Computed values

MACE-MPA-0+D3(BJ) (machine-learned potential) run on tetragonal LuScO2Br2 in P4mm finished: conventional cell volume (6 atoms) = 110.7 Å³
DFT (PBE) run on rock-salt CrN in Fm-3m (remark: not the ground state) finished: conventional cell volume = 71.48 Å³, number of formula units Z = 4
r2SCAN meta-GGA run on monoclinic Ba3LaCuAs4 in P21/m finished: conventional cell volume = 570.6 Å³, number of atoms in the cell = 18
r2SCAN+U run on orthorhombic Co3OF5 in Pmn21 finished: conventional cell volume (18 atoms) = 202.3 Å³
r2SCAN meta-GGA run on SrNb15N20 in Cm finished: conventional cell volume = 843.1 Å³, number of formula units Z = 2
r2SCAN+D3(BJ) run on monoclinic ScTaSb2Cl2 in P2/m finished: conventional cell volume (Z = 1) = 143.8 Å³
r2SCAN meta-GGA run on monoclinic Mg3Zn2As4 in C2/m finished: conventional cell volume = 358.9 Å³, number of formula units Z = 2
DFT-LDA run on tetragonal Mn2CoAuSb2 in P-4m2 finished: conventional cell volume (6 atoms) = 106.3 Å³, volume per atom = 17.72 Å³
MACE-MPA-0 (machine-learned potential) run on monoclinic Cu2InGaSe4 in C2 finished: conventional cell volume = 384.7 Å³, number of atoms in the cell = 16
r2SCAN+rVV10 run on monoclinic Tl3TeI in C2/m finished: conventional cell volume (Z = 4) = 747.0 Å³
r2SCAN meta-GGA run on cubic Y4N3 in Pm-3m finished: conventional cell volume (7 atoms) = 117.6 Å³
r2SCAN meta-GGA run on monoclinic Ca3ThPu2N6 in C2/m finished: conventional cell volume (24 atoms) = 377.0 Å³
r2SCAN meta-GGA run on tetragonal Y5Pd4Ag in P4/mmm finished: conventional cell volume (Z = 1) = 218.8 Å³
r2SCAN meta-GGA run on monoclinic La6O5N in C2/m finished: conventional cell volume = 415.0 Å³, number of formula units Z = 2
rev-vdW-DF2 run on trigonal PbSi4C3Ge2 in P3m1 finished: conventional cell volume = 153.5 Å³, number of formula units Z = 1, volume per atom = 15.35 Å³
rev-vdW-DF2 run on trigonal WSnS4 in P-3m1 finished: conventional cell volume = 243.3 Å³, number of formula units Z = 2
rVV10 run on rhombohedral TaBS in R-3m finished: conventional cell volume (hexagonal axes, 18 atoms) = 257.1 Å³
DFT (PBE) run on Ga3Al2As5 in R3m finished: conventional cell volume (hexagonal axes) = 709.9 Å³, number of formula units Z = 3
PBE+D3(BJ) run on alpha-quartz SiO2 in P3221 finished: conventional cell volume = 109.3 Å³, number of formula units Z = 3, volume per atom = 12.15 Å³
r2SCAN+U run on cubic Mg7Co2O9 in Fm-3m finished: conventional cell volume = 2026 Å³, number of atoms in the cell = 216
DFT (PBEsol) run on tetragonal CrSnGe in I4mm (remark: doubtful: it relaxed to a cell whose proportions differ from the given one's by over 8%) finished: conventional cell volume = 95.92 Å³, number of formula units Z = 2
r2SCAN meta-GGA run on orthorhombic HfNbWAl9 in Fmm2 finished: conventional cell volume (Z = 4) = 756.1 Å³, volume per atom = 15.75 Å³
r2SCAN+D3(BJ) run on trigonal Zr3SSe5 in P31m finished: conventional cell volume (9 atoms) = 226.2 Å³
PET-MAD-S 1.6 (machine-learned potential) run on rhombohedral ordered Si0.5Ge0.25Sn0.25 in R3m finished: conventional cell volume (hexagonal axes) = 292.5 Å³, number of atoms in the cell = 12
DFT (PBEsol) run on monoclinic InGaAlN3 in Cm finished: conventional cell volume = 296.9 Å³, number of formula units Z = 4
DFT (PBEsol) run on trigonal MgCdHgSe3 in P3m1 finished: conventional cell volume = 166.7 Å³, number of atoms in the cell = 6, volume per atom = 27.78 Å³
r2SCAN meta-GGA run on cubic Ni2GaO4 in Fd-3m finished: conventional cell volume (Z = 8) = 551.6 Å³
r2SCAN meta-GGA run on tetragonal CrMnTe2 in P4/mmm finished: conventional cell volume (Z = 1) = 97.46 Å³, volume per atom = 24.36 Å³
r2SCAN meta-GGA run on LuY15Ge16O56 in R-3m finished: conventional cell volume (hexagonal axes) = 2920 Å³, number of formula units Z = 3
SevenNet-0 (machine-learned potential) run on rhombohedral Cd4ZnSeTe4 in R3m finished: conventional cell volume (hexagonal axes) = 1011 Å³, number of atoms in the cell = 30, volume per atom = 33.70 Å³
PET-OMAD-S (machine-learned potential) run on cubic SrY2Se4 in Fd-3m finished: conventional cell volume = 1751 Å³, number of formula units Z = 8
HSEsol run on orthorhombic PbSnS2 in Pmc21 finished: conventional cell volume = 196.1 Å³, number of formula units Z = 2, volume per atom = 24.51 Å³